r²SCAN run on Cu7Ge3(001) in C2/m, no. 12 finished: surface energy = 0.9 J m-2
HSE run on GaTaO4 in C2/m, (100) surface, ending in O over Ga, O and O, from the bulk band edges finished: surface IP = 8.3 eV
r²SCAN+U run on ScLa3O6 in P21/m, no. 11, ISPIN = 1 finished: theoretical density = 6.16 g/cm^3
r²SCAN run on Ta2Ti4C3Sb3 in C2/c, no. 15 finished: EF-referenced center of mass of the occupied Sb 5s partial DOS = -10.08 eV, occupation n_5p per Sb atom = 3.5, EF-referenced center of mass of the occupied Sb 5p partial DOS = -3.79 eV
r²SCAN shifted to the HSE06 gap run on KCuF6 in C2/m finished: refractive index n (λ → ∞) = 1.99, clamped-ion dielectric permittivity ε(∞) = 3.95, index of refraction at 589 nm = 2.24, long-wavelength birefringence = 0.115, birefringence at a wavelength of 589 nm = 0.186, direct absorption edge (α = 1 μm⁻¹) = 2.72 eV
r²SCAN run on beta-BeO2H2, evaluated at temperature T = 300 K finished: lattice thermal conductivity along the a axis = 12 W m-1 K-1, κL,b = 13 W m-1 K-1, lattice thermal conductivity along the c axis = 10 W m-1 K-1
r²SCAN run on SnNb in P213, no. 198, Mössbauer signal from 119Sn nuclei finished: chemical isomer shift of tin relative to SnO2 or CaSnO3 = 1.74 mm/s, Sn quadrupole splitting = 1.00 mm/s, Vzz(Sn) = -12.1 ×10²¹ V/m², EFG asymmetry parameter η at the Sn site = 0.00
r²SCAN+rVV10 run on P63/mmc Ti2InN(0001) on Fm-3m Ir(111) finished: separation work = 6.52 J m-2, minimum interfacial distance = 2.41 Å, work function of Ti2InN minus that of Ir = -0.71 eV
r²SCAN+rVV10 run on PtTeS on PtTeSe finished: binding energy per unit area = 15.6 meV/Å², separation between the two sheets = 3.20 Å, interface dipole Δ = 0.201 eV
r²SCAN run on Zn6Y5Ca in Cmmm, no. 65 finished: unscreened Drude plasma frequency ħω_p = 3.79 eV, lowest of the three principal unscreened plasma energies = 3.38 eV, lowest plasmon frequency = 12.59 eV, opaque-surface solar absorptance α_sol = 46 %, visible transmittance T_vis at a film thickness of 10 nm = 28 %, hyperbolic bandwidth = 0.00 eV
r²SCAN+rVV10 run on P63/mmc V2AlC(0001) on Pnma YF3(010) finished: minimum interfacial distance = 2.05 Å, interface dipole Δ = 1.12 eV
r²SCAN run on Bi2SiO5 in Cmc21, (100) surface, ending in half a plane of O over Bi finished: surface energy = 0.9 J m-2
r²SCAN run on HgIn4Sb4S in R3m, +2% uniaxial strain along [1-100] finished: lowest zone-center optical phonon frequency (negative if imaginary) = 10.12 cm^-1
r²SCAN run on KCaYP2O8 in P64, no. 172 finished: V/N = 13 Å3/atom
r²SCAN run on Zn2AgBa2 in Amm2, no. 38 finished: average Bader charge of Ba = 1.12 e, average Bader charge of Ag = -0.84 e, average Bader charge of Zn = -0.70 e
r²SCAN run on TlSO3F in Pnma, no. 62 finished: E above hull = 0.0 meV atom⁻¹, cohesive energy = 3.98 eV per atom, theoretical density = 5.18 g/cm^3, formation energy E_f calculated with spin–orbit coupling (SOC) = -1.540 eV per atom
r²SCAN with HSE06 band edges run on Sr2(NO3)(OH)3 in P-62m, Ba on Sr's site, in equilibrium with the phases into which the crystal would decompose finished: formation energy (EF = Eg/2) = 0.37 eV
HSE run on MgCdSn2Sb4 in I-4 finished: electron band mass = 0.04 m₀
LAK run on NaKRbSb in F-43m, no. 216, neutral K monovacancy (VK), simulation box of 32 atoms finished: maximum site-projected spin moment = 0.056 μB
r²SCAN+rVV10 run on tetragonal ZnGeAs2(100)/cubic CuBr(100) heterostructure, lattice match 2 (remark: not checked against measurements) finished: Ev(ZnGeAs2) - Ev(CuBr) = -0.43 eV, Ec(ZnGeAs2) - Ec(CuBr) = -0.70 eV
r²SCAN run on CrY2C2 in C2/m, no. 12 finished: modulus of elasticity in shear = 67.8 GPa, Young's modulus = 169 GPa, transverse contraction ratio = 0.24, theoretical density = 5.16 g/cm^3, bulk modulus = 110 GPa, AU = 0.35
TASK run on AgCuSO4 in I-4, no. 82 finished: electron band mass = 0.58 m₀
r²SCAN+rVV10 and r²SCAN run on CdGa4Sb4S in R3m finished: average longitudinal optical (LO) phonon energy = 29 meV
r²SCAN+rVV10 run on PdHg2Rb2Br4Cl4 in C2/m, no. 12 finished: formation enthalpy = -1.2 eV per atom
r²SCAN+rVV10 with HSE06 band edges run on chalcopyrite CdGeAs2 in I-42d, no. 122, Cd monovacancy (VCd) finished: (0/−) CTL above the VBM = 0.01 eV, (0/−) CTL below the CBM = 0.51 eV, (−/2−) CTL above the VBM = 0.05 eV, (−/2−) CTL below the CBM = 0.47 eV
GGA-PBEsol run on Ni2PtCo2Cu3 in Fmmm, no. 69 finished: average DOS within approximately ±0.2 eV of the Fermi level = 1.439 states/eV per atom, spin polarisation of the electronic states near the Fermi level = -73.96 %, G_Hill = 79.96 GPa, Hill-averaged Young's modulus = 212.6 GPa, maximum site-projected spin moment = 1.653 μB, ν_VRH = 0.329
r²SCAN run on CrB-type MnB finished: spectral reflectance R(λ) at 450 nm = 48 %, spectral reflectance R(λ) at 550 nm = 53 %, spectral reflectance R(λ) at 633 nm = 52 %, spectral reflectance R(λ) at 650 nm = 53 %
r²SCAN+rVV10 run on RhBa6N2Br3 in C2/m, no. 12 finished: nearest-neighbour bond length d(Ba–N) = 2.79 Å, nearest-neighbour bond length d(Ba–Rh) = 2.99 Å, nearest-neighbour bond length d(Ba–Br) = 3.34 Å
r²SCAN+rVV10 run on β-Ta2N(10-10)/monoclinic HfS3(001) interface (remark: this method failed a lab check: work of separation) finished: separation work = 2.04 J m-2
r²SCAN with spin–orbit coupling run on Li2KAs in Pmmn, no. 59 finished: intrinsic Seebeck coefficient at 600 K with DOS scattering = -938 μV K⁻¹, intrinsic Seebeck coefficient at 900 K with DOS scattering = -640 μV K⁻¹
HSE run on CrAsO4 in Cmcm, no. 63 finished: computed Eg (direct) = 3.96 eV
r²SCAN run on Ti2LaCa2N5 in I4/mmm, no. 139 finished: modulus of elasticity in shear = 51.4 GPa, Young's modulus = 138 GPa